First-principles data

r²SCAN gives the (001) face of Li₂U₃O₁₅P₂ (space group I4₁/amd, no. 141) (outermost layer UO₂, subsurface 2 O) a shift of the outer U atoms toward the vacuum, relative to the slab midplane of -0.06 Å and a shift of the outer O atoms toward the vacuum, relative to the slab midplane of 0.06 Å.
r2SCAN+rVV10 predicts that Sc5Ti3N8 (space group R-3m) has a bulk modulus B of 247 GPa.
r²SCAN predicts that CeMgTcN3 (space group P21/m) has a Ce 5d orbital occupancy per atom of 1.7, a cerium 5d band centre (filled states only, valence band top at zero) of -3.86 eV, a Ce 4f orbital occupancy per atom of 1.0, a cerium 4f band centre (filled states only, valence band top at zero) of -1.67 eV, a Tc 4d orbital occupancy per atom of 5.4 and a technetium 4d band centre (filled states only, valence band top at zero) of -3.60 eV.
r²SCAN gives La3Ir2Pt2Si4 (space group Immm) an interband contribution to ε2 at 0.5 eV of 50, an interband contribution to ε2 at 0.75 eV of 29, an interband contribution to ε2 at 1 eV of 33, an interband contribution to ε2 at 1.25 eV of 20, an interband contribution to ε2 at 1.5 eV of 17 and an interband contribution to ε2 at 2 eV of 13.
r²SCAN predicts that the Hf-Cu compound Hf₅Cu₃ (space group P4/mmm, no. 123) has a computed fundamental gap including spin–orbit effects of 0.00 eV.
r²SCAN gives P_S (site 3 of 3) in Zn₅S₃Te₂ (space group R3m, no. 160) (site fraction 1/12) a ΔE_sub of 1.63 eV.
r2SCAN+U predicts that Bi₅Fe₂O₁₂ (bismuth iron oxide) (space group C2/m, no. 12) has a nearest-neighbour Fe–O distance of 1.99 Å and a nearest-neighbour Bi–O distance of 2.13 Å.
r2SCAN+rVV10 predicts that the Ce-Mn-Bi compound Ce₃MnBi₅ (space group P6₃/mcm, no. 193) has a DOS at EF with SOC of 0.62 per eV per atom.
r²SCAN predicts that the Mg-Au compound Mg₅Au (space group Cmcm, no. 63) has an interband contribution to ε2 at 0.5 eV of 117, an interband contribution to ε2 at 0.75 eV of 70, an interband contribution to ε2 at 1 eV of 54, an interband contribution to ε2 at 1.25 eV of 45, an interband contribution to ε2 at 1.5 eV of 25 and an interband contribution to ε2 at 2 eV of 12.
MACE-MPA-0 (machine-learned potential) predicts that Ba2AgNiSb2 (space group P-6m2) has a softest optical mode frequency at q = 0 (negative if unstable) of 55.36 cm-1.
r2SCAN with spin–orbit coupling predicts that the Ti-Cr-Ni compound TiCrNi₆ (space group P-6m2, no. 187) has a magnetic anisotropy constant K of 0.10 MJ/m³ and a magnetic anisotropy energy (MAE) of 0.056 meV per magnetic atom.
r²SCAN predicts that In₃CuP₂S₂ (space group P-4m2, no. 115) (at 600 kelvin) has a κL along a in a single 100 nm grain of 2.3 W/(m·K), a single-grain lattice thermal conductivity κl (b axis, 100 nm grain) of 2.3 W/(m·K) and a c-axis lattice thermal conductivity of a single 100 nm grain of 1.4 W/(m·K).